Within r²SCAN, LaAuS2 (C2/m) is found to have a volume of the unit cell of 228.2 Å³ and a number of formula units Z of 2.
Ta8Ni3Pt (P422) was studied in PET-OMat-S (machine-learned potential), where its volume of the unit cell (Z = 1) equals 194.1 Å³.
Within r²SCAN, YMnFeGe2 (I-4m2) is found to have a volume of the unit cell of 172.9 Å³ and a number of formula units Z of 2.
Within PET-OMat-S (machine-learned potential), Co2CSe (Pmn21) is found to have a volume of the unit cell (8 atoms) of 96.72 Å³ and a volume per atom of 12.09 Å³.